Calculated properties

* TiO2 (space group Pa-3), on the lattice of GeO2: DFT-r2SCAN maximum zone-centre vibrational frequency of the computational cell 789.4 cm^-1
* PdRaBaO3 (space group C2/c): DFT-r2SCAN maximum zone-centre vibrational frequency of the computational cell 610.2 cm^-1